Computed values

tetragonal Ag2CaF8 (No. 97), holes
functional: HSE06+SOC
900 K Seebeck coefficient when doped to 1e+18 carriers per cubic centimeter: 829 μV K⁻¹
900 K Seebeck coefficient when doped to 1e+19 carriers per cubic centimeter: 630 μV K⁻¹
900 K Seebeck coefficient when doped to 1e+20 carriers per cubic centimeter: 433 μV K⁻¹
900 K Seebeck coefficient when doped to 1e+21 carriers per cubic centimeter: 240 μV K⁻¹

rhombohedral ZrBr (No. 166), electrons
functional: HSE06+SOC
900 K Seebeck coefficient when doped to 1e+18 carriers per cubic centimeter: -1 μV K⁻¹
900 K Seebeck coefficient when doped to 1e+19 carriers per cubic centimeter: -5 μV K⁻¹
900 K Seebeck coefficient when doped to 1e+20 carriers per cubic centimeter: -43 μV K⁻¹
900 K Seebeck coefficient when doped to 1e+21 carriers per cubic centimeter: -182 μV K⁻¹

Cd4TeS3 (R3m), electrons
functional: HSE06+SOC
900 K Seebeck coefficient when doped to 1e+18 carriers per cubic centimeter: -166 μV K⁻¹
900 K Seebeck coefficient when doped to 1e+19 carriers per cubic centimeter: -201 μV K⁻¹
900 K Seebeck coefficient when doped to 1e+20 carriers per cubic centimeter: -77 μV K⁻¹

cubic TaScPb2O6, holes
functional: r2SCAN+SOC
900 K Seebeck coefficient when doped to 1e+18 carriers per cubic centimeter: 811 μV K⁻¹
900 K Seebeck coefficient when doped to 1e+19 carriers per cubic centimeter: 613 μV K⁻¹
900 K Seebeck coefficient when doped to 1e+20 carriers per cubic centimeter: 417 μV K⁻¹
900 K Seebeck coefficient when doped to 1e+21 carriers per cubic centimeter: 236 μV K⁻¹

CaC2-type BaC2, holes
functional: HSE06+SOC
900 K Seebeck coefficient when doped to 1e+18 carriers per cubic centimeter: 868 μV K⁻¹
900 K Seebeck coefficient when doped to 1e+19 carriers per cubic centimeter: 670 μV K⁻¹
900 K Seebeck coefficient when doped to 1e+20 carriers per cubic centimeter: 471 μV K⁻¹
900 K Seebeck coefficient when doped to 1e+21 carriers per cubic centimeter: 270 μV K⁻¹

ZnBeS2 (I-42d), holes
functional: r2SCAN+SOC
900 K Seebeck coefficient when doped to 1e+18 carriers per cubic centimeter: 746 μV K⁻¹
900 K Seebeck coefficient when doped to 1e+19 carriers per cubic centimeter: 548 μV K⁻¹
900 K Seebeck coefficient when doped to 1e+20 carriers per cubic centimeter: 352 μV K⁻¹
900 K Seebeck coefficient when doped to 1e+21 carriers per cubic centimeter: 169 μV K⁻¹

orthorhombic Y2SrO4 (No. 62), electrons
functional: HSE06+SOC
900 K Seebeck coefficient when doped to 1e+18 carriers per cubic centimeter: -612 μV K⁻¹
900 K Seebeck coefficient when doped to 1e+19 carriers per cubic centimeter: -414 μV K⁻¹
900 K Seebeck coefficient when doped to 1e+20 carriers per cubic centimeter: -222 μV K⁻¹
900 K Seebeck coefficient when doped to 1e+21 carriers per cubic centimeter: -66 μV K⁻¹

BaTi5O11 (P21/c), electrons
functional: r2SCAN+SOC
900 K Seebeck coefficient when doped to 1e+18 carriers per cubic centimeter: -769 μV K⁻¹
900 K Seebeck coefficient when doped to 1e+19 carriers per cubic centimeter: -570 μV K⁻¹
900 K Seebeck coefficient when doped to 1e+20 carriers per cubic centimeter: -372 μV K⁻¹
900 K Seebeck coefficient when doped to 1e+21 carriers per cubic centimeter: -179 μV K⁻¹

monoclinic AlBa2Te4 (No. 11), holes
functional: HSE06+SOC
900 K Seebeck coefficient when doped to 1e+18 carriers per cubic centimeter: 1 μV K⁻¹
900 K Seebeck coefficient when doped to 1e+19 carriers per cubic centimeter: 1 μV K⁻¹
900 K Seebeck coefficient when doped to 1e+20 carriers per cubic centimeter: 1 μV K⁻¹
900 K Seebeck coefficient when doped to 1e+21 carriers per cubic centimeter: 3 μV K⁻¹

HfZr2Pd4As4 (Pm), electrons
functional: r2SCAN+SOC
remark: The undoped crystal's own electrons and holes change the coefficient by 10 μV/K or more up to 10²¹ per cm³ at 300 K, up to 10²¹ at 600 K and up to 10²¹ at 900 K, and the second set's often at heavier doping and lower temperature too. Those values, of which some even have their sign reversed, hang on the overlap, and on giving electrons and holes the same relaxation time. r2SCAN can close a real gap. HSE06 gives these bands no gap
900 K Seebeck coefficient when doped to 1e+18 carriers per cubic centimeter: 8 μV K⁻¹
900 K Seebeck coefficient when doped to 1e+19 carriers per cubic centimeter: 8 μV K⁻¹
900 K Seebeck coefficient when doped to 1e+20 carriers per cubic centimeter: 2 μV K⁻¹
900 K Seebeck coefficient when doped to 1e+21 carriers per cubic centimeter: -34 μV K⁻¹

monoclinic TlBS3 (No. 14), electrons
functional: r2SCAN+SOC
900 K Seebeck coefficient when doped to 1e+18 carriers per cubic centimeter: -692 μV K⁻¹
900 K Seebeck coefficient when doped to 1e+19 carriers per cubic centimeter: -494 μV K⁻¹
900 K Seebeck coefficient when doped to 1e+20 carriers per cubic centimeter: -299 μV K⁻¹
900 K Seebeck coefficient when doped to 1e+21 carriers per cubic centimeter: -124 μV K⁻¹

orthorhombic CN (No. 58), holes
functional: r2SCAN+SOC
900 K Seebeck coefficient when doped to 1e+18 carriers per cubic centimeter: 590 μV K⁻¹
900 K Seebeck coefficient when doped to 1e+19 carriers per cubic centimeter: 393 μV K⁻¹
900 K Seebeck coefficient when doped to 1e+20 carriers per cubic centimeter: 203 μV K⁻¹
900 K Seebeck coefficient when doped to 1e+21 carriers per cubic centimeter: 68 μV K⁻¹

LaAgO2 (P63/mmc), electrons
functional: HSE06+SOC
900 K Seebeck coefficient when doped to 1e+18 carriers per cubic centimeter: -728 μV K⁻¹
900 K Seebeck coefficient when doped to 1e+19 carriers per cubic centimeter: -530 μV K⁻¹
900 K Seebeck coefficient when doped to 1e+20 carriers per cubic centimeter: -333 μV K⁻¹
900 K Seebeck coefficient when doped to 1e+21 carriers per cubic centimeter: -150 μV K⁻¹

cubic Sn2K2O3, holes
functional: HSE06+SOC
900 K Seebeck coefficient when doped to 1e+18 carriers per cubic centimeter: 468 μV K⁻¹
900 K Seebeck coefficient when doped to 1e+19 carriers per cubic centimeter: 274 μV K⁻¹
900 K Seebeck coefficient when doped to 1e+20 carriers per cubic centimeter: 112 μV K⁻¹

triclinic C7H5NO5Sr (No. 2), electrons
functional: HSE06+SOC
remark: The electrons are so heavy that they may hop rather than move in bands, which the calculation assumes
900 K Seebeck coefficient when doped to 1e+18 carriers per cubic centimeter: -786 μV K⁻¹
900 K Seebeck coefficient when doped to 1e+19 carriers per cubic centimeter: -588 μV K⁻¹
900 K Seebeck coefficient when doped to 1e+20 carriers per cubic centimeter: -389 μV K⁻¹
900 K Seebeck coefficient when doped to 1e+21 carriers per cubic centimeter: -188 μV K⁻¹

trigonal InNa3Cl6 (No. 163), holes
functional: r2SCAN+SOC
remark: The holes are so heavy that they may hop rather than move in bands, which the calculation assumes
900 K Seebeck coefficient when doped to 1e+18 carriers per cubic centimeter: 900 μV K⁻¹
900 K Seebeck coefficient when doped to 1e+19 carriers per cubic centimeter: 702 μV K⁻¹
900 K Seebeck coefficient when doped to 1e+20 carriers per cubic centimeter: 504 μV K⁻¹
900 K Seebeck coefficient when doped to 1e+21 carriers per cubic centimeter: 306 μV K⁻¹